{"formula": "Cd3 Pt5", "sg": "No. 47", "xc": "DFT-r2SCAN", "density [g/cm³]": 16.47, "energy above competing phases [meV/atom]": 12, "cohesive energy [eV/atom]": 4.26, "states at Fermi level [per eV per atom]": 0.45}
{"formula": "Co1 Rh5 Zr2", "sg": "No. 123", "xc": "DFT-r2SCAN", "density [g/cm³]": 10.49, "energy above competing phases [meV/atom]": 27, "cohesive energy [eV/atom]": 6.06, "states at Fermi level [per eV per atom]": 0.63}
{"formula": "Ac3 Pt5", "sg": "No. 189", "xc": "DFT-r2SCAN", "density [g/cm³]": 14.20, "energy above competing phases [meV/atom]": 9, "cohesive energy [eV/atom]": 6.03, "states at Fermi level [per eV per atom]": 0.39}
{"formula": "As2 Cu2 U1", "sg": "No. 164", "xc": "DFT-r2SCAN", "density [g/cm³]": 9.11}
{"formula": "L10 PdCd", "xc": "DFT-r2SCAN", "density [g/cm³]": 10.74, "energy above competing phases [meV/atom]": -51, "cohesive energy [eV/atom]": 3.04, "states at Fermi level [per eV per atom]": 0.23}
{"formula": "Mg3 Mo1 N4", "sg": "No. 2", "xc": "DFT-r2SCAN", "density [g/cm³]": 4.30, "cohesive energy [eV/atom]": 4.42}
{"formula": "germanium-tellurium glass (15 at.% Ge and 85 at.% Te)", "xc": "r2SCAN+rVV10", "remark": "a learned potential made the glass", "density [g/cm³]": 5.55}
{"formula": "Mo1 O7 P2", "sg": "No. 5", "xc": "r2SCAN+U", "density [g/cm³]": 3.71, "energy above competing phases [meV/atom]": 20}
{"formula": "B1 Nb1 O4", "sg": "No. 141", "xc": "r2SCAN+rVV10", "density [g/cm³]": 5.26, "energy above competing phases [meV/atom]": -73, "cohesive energy [eV/atom]": 6.94, "measured": "density = 5.27 g/cm³ (zircon type, X-ray density)"}
{"formula": "Bi1 Fe1 O15 Pb4 Ti4", "sg": "No. 35", "xc": "r2SCAN+U", "density [g/cm³]": 7.58, "energy above competing phases [meV/atom]": 6}
{"formula": "C5H12Te4", "sg": "No. 82", "xc": "r2SCAN+rVV10", "density [g/cm³]": 3.176, "mean distance to the nearest neighbour [Å]": 1.333, "lattice constant a [Å]": 8.651, "mean distance from the Te site to its first shell of neighbours [Å]": 1.671}
{"formula": "Pt2Mo-type MoNi2", "xc": "r2SCAN+rVV10", "density [g/cm³]": 9.91, "energy above competing phases [meV/atom]": 7, "cohesive energy [eV/atom]": 5.32, "states at Fermi level [per eV per atom]": 0.68}
{"formula": "Ti5VIr6", "sg": "Immm", "xc": "DFT-r2SCAN", "density [g/cm³]": 13.56, "energy above competing phases [meV/atom]": -18, "cohesive energy [eV/atom]": 6.82, "states at Fermi level [per eV per atom]": 0.42}
{"formula": "Al1 Fe7", "sg": "No. 139", "xc": "DFT-r2SCAN", "density [g/cm³]": 7.31}
{"formula": "amorphous W13Te87 oxide", "xc": "r2SCAN+rVV10", "remark": "a learned potential made the glass", "density [g/cm³]": 5.793, "Young's modulus [GPa]": 46.8, "mean coordination of the cations": 4.36, "mean bond length [Å]": 1.966, "formation energy [eV/atom]": -1.28}
{"formula": "Cr1 Cu1 O4 Ti1", "sg": "No. 4", "xc": "r2SCAN+U", "density [g/cm³]": 5.17, "energy above competing phases [meV/atom]": 128}
{"formula": "Fe1 Ga1 Mn1 Ni3 O8", "sg": "No. 160", "xc": "r2SCAN+U", "density [g/cm³]": 5.68, "energy above competing phases [meV/atom]": 7}
{"formula": "non-crystalline iron-boron-carbon (65 at.% Fe, 28 at.% B and 7 at.% C)", "xc": "DFT-r2SCAN", "remark": "a learned potential made the glass", "density [g/cm³]": 7.012, "mean coordination": 11.455, "mean bond length [Å]": 2.377, "formation energy [eV/atom]": 0.048}
{"formula": "Al4 Ga1 N5", "sg": "No. 156", "xc": "DFT-r2SCAN", "density [g/cm³]": 3.88, "energy above competing phases [meV/atom]": 4, "cohesive energy [eV/atom]": 5.55}
{"formula": "Ba2SmSbO6", "sg": "Fm-3m", "xc": "r2SCAN+rVV10", "density [g/cm³]": 6.93, "energy above competing phases [meV/atom]": -100, "measured": "density = 6.901 g/cm³"}
{"formula": "Hf21Ta8.9Ti1.9O68.2 glass", "xc": "r2SCAN+rVV10", "remark": "a learned potential made the glass", "density [g/cm³]": 8.533, "Young's modulus [GPa]": 136.206, "mean coordination of the cations": 6.162, "mean bond length [Å]": 2.064, "formation energy [eV/atom]": -3.484}
{"formula": "Co3 Ga2 Zn2", "sg": "No. 166", "xc": "DFT-r2SCAN", "density [g/cm³]": 8.331, "mean distance to the nearest neighbour [Å]": 2.399, "lattice constant a [Å]": 4.025, "lattice constant c [Å]": 19.05, "mean distance from the Zn site to its 7 nearest neighbours [Å]": 2.450}
{"formula": "Cd2 Nb2 S7", "sg": "No. 12", "xc": "DFT-HSE06", "density [g/cm³]": 3.531, "mean distance to the nearest neighbour [Å]": 2.371, "lattice constant a [Å]": 7.571, "lattice constant b [Å]": 12.16, "lattice constant c [Å]": 6.488, "β of the conventional cell [°]": 90.85}
{"formula": "Ge1 O6 Se2", "sg": "No. 147", "xc": "r2SCAN+rVV10", "density [g/cm³]": 4.57, "energy above competing phases [meV/atom]": 99, "cohesive energy [eV/atom]": 4.03, "measured": "Ge1 O6 Se2 (α, monoclinic, P21/c): density = 4.336 g/cm³ (single crystal, X-ray density from lattice parameters)"}
{"formula": "Al1 O4 V1", "sg": "No. 2", "xc": "DFT-r2SCAN", "density [g/cm³]": 4.25, "cohesive energy [eV/atom]": 6.07}
{"formula": "LaAu3C3", "sg": "P-3m1", "xc": "DFT-r2SCAN", "density [g/cm³]": 10.37, "energy above competing phases [meV/atom]": 55, "cohesive energy [eV/atom]": 5.68, "states at Fermi level [per eV per atom]": 0.20}
{"formula": "Cu4 K1 Rb1 Te4 Tl2", "sg": "No. 12", "xc": "DFT-PBEsol", "density [g/cm³]": 6.490, "mean distance to the nearest neighbour [Å]": 2.845, "lattice constant a [Å]": 21.34, "lattice constant b [Å]": 4.385, "lattice constant c [Å]": 7.586, "β of the conventional cell [°]": 110.7}
{"formula": "Al1 Ge2 Mn2", "sg": "No. 64", "xc": "DFT-r2SCAN", "density [g/cm³]": 6.47, "energy above competing phases [meV/atom]": 92, "cohesive energy [eV/atom]": 3.66, "states at Fermi level [per eV per atom]": 0.34}
{"formula": "VCo2Ni", "sg": "R-3m", "xc": "DFT-r2SCAN", "density [g/cm³]": 8.69, "energy above competing phases [meV/atom]": 14, "cohesive energy [eV/atom]": 4.81, "states at Fermi level [per eV per atom]": 0.61}
{"formula": "Ba2 O6 Sn1 Zr1", "sg": "No. 148", "xc": "DFT-PBEsol", "density [g/cm³]": 6.753, "mean distance to the nearest neighbour [Å]": 2.237, "lattice constant a [Å]": 5.866, "lattice constant c [Å]": 14.37, "mean distance from Sn to its 6 nearest neighbours [Å]": 2.068, "mean distance from Zr to its 6 nearest neighbours [Å]": 2.080}
{"formula": "Au10 Mg1 Rb3", "sg": "No. 65", "xc": "DFT-r2SCAN", "density [g/cm³]": 10.85, "energy above competing phases [meV/atom]": 103, "cohesive energy [eV/atom]": 2.96, "states at Fermi level [per eV per atom]": 0.33}
{"formula": "Al4 As4 In1 Sb1", "sg": "No. 44", "xc": "DFT-HSE06", "density [g/cm³]": 4.247, "mean distance to the nearest neighbour [Å]": 2.511, "lattice constant a [Å]": 4.144, "lattice constant b [Å]": 4.144, "lattice constant c [Å]": 29.34, "mean distance from the Sb site to its 4 nearest neighbours [Å]": 2.624}